Simulation summary

Within r2SCAN+U, Cs4NiO5 (Cm) (remark: the magnetic order is undecided) is found to have a max. atomic moment of 0.76 μ_B, a magnetisation μ_0M of 0.05 T, an unsigned degree of spin polarisation at E_F of 98 % and an energy advantage of parallel spin alignment over the best alternative arrangement of 11 meV per magnetic atom.
Within PBE, B20 chromium monogermanide is found to have a max. atomic moment of 1.52 μ_B, a magnetisation μ_0M of 0.00 T, an unsigned degree of spin polarisation at E_F of 0.0 % and an energy advantage of parallel spin alignment over the best alternative arrangement of -3 meV per magnetic atom.
Tl7CuF9 (#12) was studied in r2SCAN, where its max. atomic moment equals 0.69 μ_B, its magnetisation μ_0M equals 0.00 T and its energy advantage of parallel spin alignment over the best alternative arrangement equals -89.1 meV per magnetic atom.
VBeB4 (#51) was studied in r2SCAN, where its max. atomic moment equals 0.81 μ_B, its magnetisation μ_0M equals 0.00 T, its unsigned degree of spin polarisation at E_F equals 0.0 % and its energy advantage of parallel spin alignment over the best alternative arrangement equals -64.9 meV per magnetic atom.
Experimentally, Mn0.50Zn0.50 (alloy, β1, CsCl type, Pm-3m) has an ordered moment of 3.4 μB (for Mn, canted, total Mn moment, neutron diffraction). MnZn (#227) was studied in r2SCAN, where its max. atomic moment equals 3.69 μ_B, its magnetisation μ_0M equals 0.00 T, its unsigned degree of spin polarisation at E_F equals 0.0 % and its energy advantage of parallel spin alignment over the best alternative arrangement equals -381 meV per magnetic atom.
RaSrCrSbO6 (F-43m) was studied in r2SCAN, where its max. atomic moment equals 2.44 μ_B, its magnetisation μ_0M equals 0.00 T and its energy advantage of parallel spin alignment over the best alternative arrangement equals -5.7 meV per magnetic atom.
LaMn2As2 (#139) was studied in r2SCAN, where its max. atomic moment equals 3.77 μ_B, its magnetisation μ_0M equals 0.00 T, its unsigned degree of spin polarisation at E_F equals 0.0 % and its energy advantage of parallel spin alignment over the best alternative arrangement equals -239.7 meV per magnetic atom.
Within r2SCAN+rVV10, Na3Fe2S4 (#8) is found to have a max. atomic moment of 3.32 μ_B and a magnetisation μ_0M of 0.00 T.
Within r2SCAN, FeRhIr4 (Pmmm) is found to have a max. atomic moment of 3.04 μ_B, a magnetisation μ_0M of 0.35 T, an unsigned degree of spin polarisation at E_F of 4 % and an energy advantage of parallel spin alignment over the best alternative arrangement of 22 meV per magnetic atom.
Within r2SCAN+U, MgFeO3 (R3) is found to have a max. atomic moment of 3.77 μ_B, a magnetisation μ_0M of 0.95 T and an energy advantage of parallel spin alignment over the best alternative arrangement of 1.1 meV per magnetic atom.
Within r2SCAN, KPdF3 (Fd-3m) is found to have a max. atomic moment of 1.39 μ_B, a magnetisation μ_0M of 0.00 T and an energy advantage of parallel spin alignment over the best alternative arrangement of -40.8 meV per magnetic atom.
Within r2SCAN, LiCuFe2S4 (#2) is found to have a max. atomic moment of 3.29 μ_B, a magnetisation μ_0M of 0.00 T and an energy advantage of parallel spin alignment over the best alternative arrangement of -405 meV per magnetic atom.
SrCaV2O6 (#225) was studied in r2SCAN, where its max. atomic moment equals 0.64 μ_B, its magnetisation μ_0M equals 0.00 T, its unsigned degree of spin polarisation at E_F equals 0.0 % and its energy advantage of parallel spin alignment over the best alternative arrangement equals -7 meV per magnetic atom.
Sm12Sc14Pt7 (#202) was studied in r2SCAN (remark: 4f moments left out; the magnetic order is undecided), where its max. atomic moment equals 1.10 μ_B, its magnetisation μ_0M equals 0.05 T and its unsigned degree of spin polarisation at E_F equals 13 %.
LiMn3O4 (#115) was studied in r2SCAN, where its max. atomic moment equals 3.88 μ_B, its magnetisation μ_0M equals 0.00 T, its unsigned degree of spin polarisation at E_F equals 0.0 % and its energy advantage of parallel spin alignment over the best alternative arrangement equals -76.1 meV per magnetic atom.
Within r2SCAN, MgZrS2 (#123) is found to have a max. atomic moment of 0.44 μ_B, a magnetisation μ_0M of 0.00 T, an unsigned degree of spin polarisation at E_F of 0.0 % and an energy advantage of parallel spin alignment over the best alternative arrangement of -33 meV per magnetic atom.